tetragonal Nb₅Sb₄ (I4/m, #87) by r2SCAN → plasma frequency along the a axis 2.6 eV, Drude plasma energy ħω_p in the c direction 3.0 eV